Computed values

According to r²SCAN+rVV10, La$_2$AsSe (space group R$\bar{3}$m) has an elastic constant (C11) of 127 GPa, an elastic constant (C12) of 39.0 GPa, an elastic constant (C13) of 55.6 GPa, an elastic constant (C33) of 106 GPa, an elastic constant (C44) of 60.4 GPa and an elastic constant (C14) of 24.0 GPa.
According to r2SCAN, HfZr$_2$FeRh$_2$Al$_3$ (space group Amm2) has an elastic constant (C11) of 170 GPa, an elastic constant (C12) of 130 GPa, an elastic constant (C13) of 128 GPa, an elastic constant (C22) of 217 GPa, an elastic constant (C23) of 97.5 GPa and an elastic constant (C33) of 213 GPa.
According to r2SCAN, MgZr$_4$C$_3$ (space group R$\bar{3}$m) has an elastic constant (C11) of 319 GPa, an elastic constant (C12) of 68.3 GPa, an elastic constant (C13) of 43.7 GPa, an elastic constant (C33) of 199 GPa, an elastic constant (C44) of 54.9 GPa and an elastic constant (C14) of -25.0 GPa.
According to r2SCAN, FeRh$_4$Zn$_2$In (space group P4/mmm) has an elastic constant (C11) of 321 GPa, an elastic constant (C12) of 102 GPa, an elastic constant (C13) of 157 GPa, an elastic constant (C33) of 268 GPa, an elastic constant (C44) of 111 GPa and an elastic constant (C66) of 59.5 GPa.
At the r2SCAN level, ThPSe (space group P4/nmm) shows an elastic constant (C11) of 156 GPa, an elastic constant (C12) of 56.1 GPa, an elastic constant (C13) of 70.1 GPa, an elastic constant (C33) of 142 GPa, an elastic constant (C44) of 48.1 GPa and an elastic constant (C66) of 41.2 GPa.
At the r²SCAN+rVV10 level, La2AgGaSe5 (space group Cmc21) shows an elastic constant (C44) of 20.7 GPa, an elastic constant (C55) of 37.0 GPa and an elastic constant (C66) of 26.8 GPa.
According to r²SCAN+U, BaW$_2$O$_6$ (space group C2/m) has an elastic constant (C46) of 20.2 GPa.
At the r2SCAN level, ordered Ba$_{0.5}$Sr$_{0.5}$CuSF (space group P4mm) shows an elastic constant (C11) of 127 GPa, an elastic constant (C12) of 33.6 GPa, an elastic constant (C13) of 52.6 GPa, an elastic constant (C33) of 99.8 GPa, an elastic constant (C44) of 39.3 GPa and an elastic constant (C66) of 22.8 GPa.
According to r²SCAN+U, Ca$_2$TaVO$_6$ (space group P$\bar{1}$) has an elastic constant (C44) of 84.8 GPa, an elastic constant (C55) of 85.1 GPa, an elastic constant (C66) of 126 GPa, an elastic constant (C14) of 10.9 GPa, an elastic constant (C15) of -6.5 GPa and an elastic constant (C16) of 4.8 GPa.
According to r2SCAN, Mg$_3$Pt$_2$Si$_4$ (space group C2/m) has an elastic constant (C44) of 28.6 GPa, an elastic constant (C55) of 58.4 GPa, an elastic constant (C66) of 45.5 GPa, an elastic constant (C15) of -30.2 GPa, an elastic constant (C25) of -28.0 GPa and an elastic constant (C35) of -36.5 GPa.
According to r2SCAN, CrNiRuRh (space group Pmmm) has an elastic constant (C11) of 271 GPa, an elastic constant (C12) of 137 GPa, an elastic constant (C13) of 142 GPa, an elastic constant (C22) of 300 GPa, an elastic constant (C23) of 155 GPa and an elastic constant (C33) of 339 GPa.
At the r2SCAN level, Ag$_5$S$_2$F (space group Cm) shows an elastic constant (C11) of 92.3 GPa, an elastic constant (C12) of 57.5 GPa, an elastic constant (C13) of 63.0 GPa, an elastic constant (C22) of 108 GPa, an elastic constant (C23) of 44.2 GPa and an elastic constant (C33) of 82.9 GPa.
At the r²SCAN+rVV10 level, CaLa$_5$Bi$_6$ (space group C2/m) shows an elastic constant (C44) of 37.6 GPa, an elastic constant (C55) of 37.0 GPa, an elastic constant (C66) of 25.1 GPa, an elastic constant (C15) of -17.2 GPa, an elastic constant (C25) of 17.4 GPa and an elastic constant (C35) of -0.1 GPa.
According to r2SCAN, CaMg$_5$Zn$_2$ (space group Immm) has an elastic constant (C44) of 35.0 GPa, an elastic constant (C55) of 39.5 GPa and an elastic constant (C66) of 39.6 GPa.
According to r2SCAN, V$_3$Mo$_3$B$_4$ (space group Amm2) has an elastic constant (C11) of 553 GPa, an elastic constant (C12) of 169 GPa, an elastic constant (C13) of 168 GPa, an elastic constant (C22) of 563 GPa, an elastic constant (C23) of 174 GPa and an elastic constant (C33) of 546 GPa.
According to r2SCAN, Mn2CoPtN (space group P4/mmm) has an elastic constant (C11) of 268 GPa, an elastic constant (C12) of 81.7 GPa, an elastic constant (C13) of 120 GPa, an elastic constant (C33) of 370 GPa, an elastic constant (C44) of 87.1 GPa and an elastic constant (C66) of 69.7 GPa.
At the r2SCAN level, Ba$_2$Pd$_6$SnSb (space group C2/m) shows an elastic constant (C44) of 34.6 GPa, an elastic constant (C55) of 23.6 GPa, an elastic constant (C66) of 36.6 GPa, an elastic constant (C15) of -14.6 GPa, an elastic constant (C25) of -16.7 GPa and an elastic constant (C35) of -13.8 GPa.
At the r2SCAN level, RhSe (space group R3m) shows an elastic constant (C11) of 229 GPa, an elastic constant (C12) of 93.5 GPa, an elastic constant (C13) of 91.1 GPa, an elastic constant (C33) of 160 GPa, an elastic constant (C44) of 43.1 GPa and an elastic constant (C14) of -3.4 GPa.
According to r2SCAN, YScPdAg (space group P4mm) has an elastic constant (C11) of 119 GPa, an elastic constant (C12) of 77.5 GPa, an elastic constant (C13) of 77.5 GPa, an elastic constant (C33) of 120 GPa, an elastic constant (C44) of 30.8 GPa and an elastic constant (C66) of 36.0 GPa.
According to r2SCAN, Ca$_4$Ni$_3$Ga (space group Pmm2) has an elastic constant (C11) of 84.2 GPa, an elastic constant (C12) of 28.0 GPa, an elastic constant (C13) of 33.5 GPa, an elastic constant (C22) of 65.6 GPa, an elastic constant (C23) of 34.4 GPa and an elastic constant (C33) of 58.4 GPa.
At the r2SCAN level, Ca2ScTaO6 (space group P21/m) shows an elastic constant (C46) of 1.8 GPa.
According to r2SCAN, YP3O9 (space group P21/m) has an elastic constant (C11) of 129 GPa, an elastic constant (C12) of 16.2 GPa, an elastic constant (C13) of 14.5 GPa, an elastic constant (C22) of 143 GPa, an elastic constant (C23) of 57.8 GPa and an elastic constant (C33) of 82.8 GPa.
According to r2SCAN, ScZrPt$_6$ (space group P4/mmm) has an elastic constant (C11) of 330 GPa, an elastic constant (C12) of 177 GPa, an elastic constant (C13) of 181 GPa, an elastic constant (C33) of 328 GPa, an elastic constant (C44) of 127 GPa and an elastic constant (C66) of 127 GPa.
At the r²SCAN+rVV10 and r²SCAN level, Tl$_3$Cu$_3$Ta$_2$S$_8$ (space group C2) shows an elastic constant (C44) of 5.9 GPa, an elastic constant (C55) of 12.0 GPa, an elastic constant (C66) of 13.8 GPa, an elastic constant (C15) of -0.7 GPa, an elastic constant (C25) of -1.7 GPa and an elastic constant (C35) of 2.6 GPa.
According to r2SCAN, Ba$_2$AgGa$_3$ (space group Fmmm) has an elastic constant (C44) of 17.4 GPa, an elastic constant (C55) of 21.6 GPa and an elastic constant (C66) of 19.0 GPa.
At the r2SCAN level, Ba$_3$V$_2$O$_3$S$_4$ (space group P6$_3$) shows an elastic constant (C11) of 71.1 GPa, an elastic constant (C12) of 42.7 GPa, an elastic constant (C13) of 31.5 GPa, an elastic constant (C33) of 90.3 GPa and an elastic constant (C44) of 22.9 GPa.
At the r2SCAN level, Ta4Ga2C (space group Pbam) shows an elastic constant (C11) of 337 GPa, an elastic constant (C12) of 152 GPa, an elastic constant (C13) of 133 GPa, an elastic constant (C22) of 342 GPa, an elastic constant (C23) of 106 GPa and an elastic constant (C33) of 348 GPa.
At the r2SCAN level, calcium titanate-type MgAl$_2$O$_4$ shows an elastic constant (C11) of 514 GPa, an elastic constant (C12) of 48.8 GPa, an elastic constant (C13) of 91.6 GPa, an elastic constant (C22) of 474 GPa, an elastic constant (C23) of 134 GPa and an elastic constant (C33) of 425 GPa.
According to r2SCAN, CsNa$_3$P$_4$O$_{12}$·4H$_2$O (space group Imm2) has an elastic constant (C44) of 13.3 GPa, an elastic constant (C55) of 17.2 GPa and an elastic constant (C66) of 19.8 GPa.
According to r2SCAN, Nb$_3$Au$_2$ (space group I4/mmm) has an elastic constant (C11) of 254 GPa, an elastic constant (C12) of 165 GPa, an elastic constant (C13) of 140 GPa, an elastic constant (C33) of 286 GPa, an elastic constant (C44) of 55.2 GPa and an elastic constant (C66) of 86.3 GPa.
At the r2SCAN level, Sc4CoRh2Ga (space group R-3m) shows an elastic constant (C11) of 192 GPa, an elastic constant (C12) of 85.5 GPa, an elastic constant (C13) of 77.9 GPa, an elastic constant (C33) of 193 GPa, an elastic constant (C44) of 57.8 GPa and an elastic constant (C14) of -4.4 GPa.
At the r²SCAN+U level, Mn4Ta2O9 (space group P-3c1) shows an elastic constant (C11) of 257 GPa, an elastic constant (C12) of 139 GPa, an elastic constant (C13) of 101 GPa, an elastic constant (C33) of 240 GPa, an elastic constant (C44) of 46.5 GPa and an elastic constant (C14) of 9.6 GPa.